r²SCAN+rVV10 predicts that BaSnS2 [Pnma] has an electron mass (along b) of 0.30 m_e, an electron mass (along c) of 1.3 m_e and an electron mass (along a) of 2.5 m_e.